First-principles data

According to r²SCAN, Ce2ZrO6 (P21/m) has a total spin moment of 0.00 μB/formula unit.

According to r²SCAN, LuNiSn (Pnma) has a total spin moment of 0.00 μB/formula unit.